{"compound": "Ba1 Cd2 N2", "space_group": "P-3m1", "method": "PBEsol", "unit cell volume (Z = 1) [Å³]": 87.45}